Computed values

Calculations on Y3MgAu4 in R-3m, #166 with r2SCAN meta-GGA yield an energy above hull of 27 meV/atom, a cohesive energy of 4.33 eV/atom, a states at Fermi level of 0.45 per eV per atom, an unenhanced Sommerfeld coefficient of 8.40 mJ/(mol K²), a density of 10.21 g/cm³ and a formation energy with spin-orbit coupling of -0.882 eV/atom.
With r2SCAN meta-GGA, we obtain for Sc4HfIr5 in P4/mmm, #123 an energy above hull of 14 meV/atom, a cohesive energy of 6.90 eV/atom, a states at Fermi level of 0.27 per eV per atom, an unenhanced Sommerfeld coefficient of 6.4 mJ/(mol K²), a density of 13.05 g/cm³ and a formation energy with spin-orbit coupling of -1.079 eV/atom.
With r2SCAN meta-GGA, we obtain for HfZr3Ti in Cmcm an energy above hull of 76 meV/atom, a cohesive energy of 5.57 eV/atom, a states at Fermi level of 1.05 per eV per atom, an unenhanced Sommerfeld coefficient of 12.35 mJ/(mol K²), a density of 7.59 g/cm³ and a formation energy with spin-orbit coupling of 0.055 eV/atom.
Calculations on HoOs2 in P63/mmc with r2SCAN meta-GGA (remark: 4f levels left out) yield an energy above hull of 0.0 meV/atom, a states at Fermi level of 1.01 per eV per atom, an unenhanced Sommerfeld coefficient of 7.14 mJ/(mol K²), a density of 17.1 g/cm³ and a formation energy with spin-orbit coupling of -0.434 eV/atom.
With r2SCAN meta-GGA, we obtain for Cr2GeSe4 in Pnma, #62 an energy above hull of 118 meV/atom, a cohesive energy of 3.55 eV/atom, a states at Fermi level of 0.40 per eV per atom, an unenhanced Sommerfeld coefficient of 6.58 mJ/(mol K²) and a density of 5.31 g/cm³.
Calculations on V3Mo5 in P4/mmm, #123 with r2SCAN meta-GGA yield an energy above hull of 3 meV/atom, a cohesive energy of 5.40 eV/atom, a states at Fermi level of 0.53 per eV per atom, an unenhanced Sommerfeld coefficient of 10.08 mJ/(mol K²) and a density of 8.97 g/cm³.
With r2SCAN meta-GGA, we obtain for Sc6N5 in C2/m, #12 an energy above hull of 0.0 meV/atom, a cohesive energy of 6.38 eV/atom, a states at Fermi level of 0.20 per eV per atom, an unenhanced Sommerfeld coefficient of 5.2 mJ/(mol K²) and a density of 4.09 g/cm³.
Calculations on Ba2IrZnN in P4/mmm, #123 with r2SCAN+rVV10 yield an energy above hull of 47 meV/atom, a cohesive energy of 4.21 eV/atom, a states at Fermi level of 0.44 per eV per atom, an unenhanced Sommerfeld coefficient of 5.20 mJ/(mol K²), a density of 7.28 g/cm³ and a formation energy with spin-orbit coupling of -0.494 eV/atom.
Calculations on CaMg3Cu in Cmmm, #65 with r2SCAN meta-GGA yield an energy above hull of 28 meV/atom, a cohesive energy of 2.32 eV/atom, a states at Fermi level of 0.45 per eV per atom, an unenhanced Sommerfeld coefficient of 5.30 mJ/(mol K²) and a density of 2.55 g/cm³.
With r2SCAN meta-GGA, we obtain for Ba4Sr15La in P4/mmm, #123 an energy above hull of 25 meV/atom, a cohesive energy of 1.93 eV/atom, a states at Fermi level of 0.94 per eV per atom, an unenhanced Sommerfeld coefficient of 44.0 mJ/(mol K²) and a density of 2.90 g/cm³.
With r2SCAN meta-GGA, we obtain for Ba6Ga5 in Immm, #71 an energy above hull of 112 meV/atom, a cohesive energy of 2.74 eV/atom, a states at Fermi level of 0.39 per eV per atom, an unenhanced Sommerfeld coefficient of 10.1 mJ/(mol K²) and a density of 4.75 g/cm³.
Calculations on ThPu4H10 in I4/mmm with r2SCAN meta-GGA yield an energy above hull of 0.0 meV/atom, a cohesive energy of 3.44 eV/atom, a states at Fermi level of 0.10 per eV per atom, an unenhanced Sommerfeld coefficient of 3.8 mJ/(mol K²), a density of 10.48 g/cm³ and a formation energy with spin-orbit coupling of -0.613 eV/atom.
With r2SCAN meta-GGA, we obtain for YNi5Ge3 in Pnma, #62 an energy above hull of 0.0 meV/atom, a cohesive energy of 4.86 eV/atom, a states at Fermi level of 0.45 per eV per atom, an unenhanced Sommerfeld coefficient of 9.63 mJ/(mol K²) and a density of 8.10 g/cm³.
With r2SCAN meta-GGA, we obtain for PdZnInGa in Cm an energy above hull of 96 meV/atom, a cohesive energy of 2.98 eV/atom, a states at Fermi level of 0.25 per eV per atom, an unenhanced Sommerfeld coefficient of 2.36 mJ/(mol K²) and a density of 8.34 g/cm³.
Calculations on CaAu6In5 in C2/m, #12 with r2SCAN meta-GGA yield an energy above hull of 81 meV/atom, a cohesive energy of 3.23 eV/atom, a states at Fermi level of 0.38 per eV per atom, an unenhanced Sommerfeld coefficient of 10.9 mJ/(mol K²), a density of 11.1 g/cm³ and a formation energy with spin-orbit coupling of -0.340 eV/atom.
With r2SCAN meta-GGA, we obtain for Ti2CSb in R-3m, #166 an energy above hull of 55 meV/atom, a cohesive energy of 5.61 eV/atom, a states at Fermi level of 0.76 per eV per atom, an unenhanced Sommerfeld coefficient of 7.20 mJ/(mol K²), a density of 6.27 g/cm³ and a formation energy with spin-orbit coupling of -0.725 eV/atom.
With r2SCAN meta-GGA, we obtain for Sc3GaN in Cmcm an energy above hull of 87 meV/atom, a cohesive energy of 5.14 eV/atom, a states at Fermi level of 0.42 per eV per atom, an unenhanced Sommerfeld coefficient of 5.00 mJ/(mol K²) and a density of 4.29 g/cm³.
With r2SCAN meta-GGA, we obtain for EuZn2Si2O7 in Cmcm, #63 an energy above hull of 11 meV/atom, a cohesive energy of 5.51 eV/atom, a states at Fermi level of 0.08 per eV per atom, an unenhanced Sommerfeld coefficient of 2.2 mJ/(mol K²) and a density of 4.68 g/cm³.
Calculations on NiIn3 in Pnma, #62 with r2SCAN meta-GGA yield an energy above hull of 51 meV/atom, a cohesive energy of 3.06 eV/atom, a states at Fermi level of 0.34 per eV per atom, an unenhanced Sommerfeld coefficient of 3.24 mJ/(mol K²) and a density of 8.38 g/cm³.
With r2SCAN meta-GGA, we obtain for Y4MgRuCu2 in R-3m, #166 an energy above hull of 61 meV/atom, a cohesive energy of 4.24 eV/atom, a states at Fermi level of 0.70 per eV per atom, an unenhanced Sommerfeld coefficient of 13.20 mJ/(mol K²) and a density of 5.72 g/cm³.
With r2SCAN meta-GGA, we obtain for K2Br3F6 in C2/c, #15 an energy above hull of 63 meV/atom, a cohesive energy of 2.57 eV/atom, a states at Fermi level of 0.18 per eV per atom, an unenhanced Sommerfeld coefficient of 4.6 mJ/(mol K²) and a density of 2.82 g/cm³.
Calculations on V2WFe in Pmma with r2SCAN meta-GGA yield an energy above hull of 65 meV/atom, a cohesive energy of 5.53 eV/atom, a states at Fermi level of 0.69 per eV per atom, an unenhanced Sommerfeld coefficient of 6.52 mJ/(mol K²), a density of 10.48 g/cm³ and a formation energy with spin-orbit coupling of -0.028 eV/atom.
Calculations on YFe2As2 in I4/mmm with r2SCAN meta-GGA yield an energy above hull of 154 meV/atom, a cohesive energy of 4.46 eV/atom, a states at Fermi level of 0.30 per eV per atom, an unenhanced Sommerfeld coefficient of 3.55 mJ/(mol K²) and a density of 6.63 g/cm³.
With r2SCAN meta-GGA, we obtain for Mg2PtGaO6 in R3, #146 an energy above hull of 97 meV/atom, a cohesive energy of 4.74 eV/atom, a states at Fermi level of 0.36 per eV per atom, an unenhanced Sommerfeld coefficient of 8.6 mJ/(mol K²), a density of 6.66 g/cm³ and a formation energy with spin-orbit coupling of -1.860 eV/atom.